{"compound": "Hf (hafnium)", "space_group": "P6_3/mmc, No. 194", "method": "r2SCAN", "colour parameter L*": 75, "CIELAB a*": 5, "b* (CIELAB color)": 1, "chroma C*": 5}
{"compound": "Sc2SbTe", "space_group": "P63/mmc", "method": "r2SCAN+rVV10", "colour parameter L*": 65, "CIELAB a*": 2, "b* (CIELAB color)": -3, "chroma C*": 4}
{"compound": "GaAu2Ca2", "space_group": "Immm, No. 71", "method": "r2SCAN", "colour parameter L*": 88, "CIELAB a*": -3, "b* (CIELAB color)": 6, "chroma C*": 7}
{"compound": "Sc6TeSe5", "space_group": "C2/m, No. 12", "method": "r2SCAN", "colour parameter L*": 66, "CIELAB a*": 16, "b* (CIELAB color)": 45, "chroma C*": 48}
{"compound": "Ga2Y3Si3", "space_group": "Cmcm, No. 63", "method": "r2SCAN", "colour parameter L*": 76, "CIELAB a*": -1, "b* (CIELAB color)": 2, "chroma C*": 3}
{"compound": "Sr3Ga2SnSi", "space_group": "Imm2", "method": "r2SCAN", "colour parameter L*": 72, "CIELAB a*": -3, "b* (CIELAB color)": -3, "chroma C*": 4}
{"compound": "PtY4AsTe2", "space_group": "P2/m, No. 10", "method": "r2SCAN+rVV10", "colour parameter L*": 61, "CIELAB a*": -3, "b* (CIELAB color)": -9, "chroma C*": 9}
{"compound": "BiPd2LaSb", "space_group": "P4/nmm, No. 129", "method": "r2SCAN", "colour parameter L*": 75, "CIELAB a*": -3, "b* (CIELAB color)": 3, "chroma C*": 4}
{"compound": "Y3Ni2Ga9", "space_group": "Immm", "method": "r2SCAN", "colour parameter L*": 79, "CIELAB a*": 0.00, "b* (CIELAB color)": 2, "chroma C*": 2}
{"compound": "Sc8As3P3S", "space_group": "R-3m, No. 166", "method": "r2SCAN", "colour parameter L*": 68, "CIELAB a*": 0.00, "b* (CIELAB color)": 1, "chroma C*": 1}
{"compound": "AlZn3Y2", "space_group": "Fmmm, No. 69", "method": "r2SCAN", "colour parameter L*": 76, "CIELAB a*": 3, "b* (CIELAB color)": 21, "chroma C*": 21}
{"compound": "TiNbNi2", "space_group": "P4/mmm", "method": "r2SCAN", "colour parameter L*": 74, "CIELAB a*": 5, "b* (CIELAB color)": -2, "chroma C*": 6}
{"compound": "La2Pd4Sn3Sb", "space_group": "P-4m2", "method": "r2SCAN", "colour parameter L*": 76, "CIELAB a*": 0.00, "b* (CIELAB color)": 18, "chroma C*": 18}
{"compound": "Ga6InAg2", "space_group": "C2/m, No. 12", "method": "r2SCAN", "colour parameter L*": 92, "CIELAB a*": -1, "b* (CIELAB color)": 0.00, "chroma C*": 1}
{"compound": "SnIrSr2N", "space_group": "P4/mmm, No. 123", "method": "r2SCAN", "colour parameter L*": 75, "CIELAB a*": 14, "b* (CIELAB color)": 9, "chroma C*": 17}
{"compound": "InY2La", "space_group": "P4/mmm, No. 123", "method": "r2SCAN", "colour parameter L*": 79, "CIELAB a*": 0.00, "b* (CIELAB color)": -2, "chroma C*": 2}
{"compound": "Sn2Nb3TiB2", "space_group": "P3m1, No. 156", "method": "r2SCAN", "colour parameter L*": 74, "CIELAB a*": -1, "b* (CIELAB color)": -2, "chroma C*": 3}
{"compound": "Al3GaZn3", "space_group": "P6_3/m, No. 176", "method": "r2SCAN", "colour parameter L*": 98, "CIELAB a*": 0.00, "b* (CIELAB color)": 0.00, "chroma C*": 0.00}
{"compound": "ordered Sn0.2Ge0.8Te", "space_group": "Immm, No. 71", "method": "r2SCAN+rVV10", "colour parameter L*": 91, "CIELAB a*": 2, "b* (CIELAB color)": -2, "chroma C*": 3}
{"compound": "AgCa2Ge2", "space_group": "P4/mbm, No. 127", "method": "r2SCAN", "colour parameter L*": 74, "CIELAB a*": 1, "b* (CIELAB color)": 6, "chroma C*": 6}
{"compound": "Mg3Ir2CuIn3", "space_group": "P-62m", "method": "r2SCAN", "colour parameter L*": 83, "CIELAB a*": 3, "b* (CIELAB color)": 9, "chroma C*": 10}
{"compound": "ScCaSb", "space_group": "I4/mmm, No. 139", "method": "r2SCAN+rVV10", "colour parameter L*": 64, "CIELAB a*": -4, "b* (CIELAB color)": -10, "chroma C*": 10}
{"compound": "PbTh2C", "space_group": "R-3m, No. 166", "method": "r2SCAN", "colour parameter L*": 77, "CIELAB a*": 1, "b* (CIELAB color)": 6, "chroma C*": 6}
{"compound": "PuNi", "space_group": "Cmcm", "method": "r2SCAN", "colour parameter L*": 81, "b* (CIELAB color)": -1, "chroma C*": 1}
{"compound": "Zn4RuSc2", "space_group": "P4/nmm, No. 129", "method": "r2SCAN", "colour parameter L*": 79, "CIELAB a*": 1, "b* (CIELAB color)": 0.00, "chroma C*": 1}
{"compound": "GaGeTe3", "space_group": "Cmc2_1, No. 36", "method": "r2SCAN+rVV10", "colour parameter L*": 68, "CIELAB a*": 1, "b* (CIELAB color)": -10, "chroma C*": 10}
{"compound": "Al2GaAg2", "space_group": "P-3m1, No. 164", "method": "r2SCAN", "colour parameter L*": 95, "CIELAB a*": -1, "b* (CIELAB color)": 1, "chroma C*": 1}
{"compound": "Hf6IrAl2", "space_group": "P-62m", "method": "r2SCAN", "colour parameter L*": 75, "CIELAB a*": -1, "b* (CIELAB color)": 0.00, "chroma C*": 1}
{"compound": "AgIr5Sc6", "space_group": "Immm, No. 71", "method": "r2SCAN", "colour parameter L*": 76, "CIELAB a*": 3, "b* (CIELAB color)": 20, "chroma C*": 20}
{"compound": "Au5Ag5Cu2", "space_group": "C2/m, No. 12", "method": "r2SCAN", "colour parameter L*": 89, "CIELAB a*": 4, "b* (CIELAB color)": 21, "chroma C*": 22}
{"compound": "Ga2InIr2", "space_group": "I4/mmm, No. 139", "method": "r2SCAN", "colour parameter L*": 75, "CIELAB a*": 3, "b* (CIELAB color)": 1, "chroma C*": 3}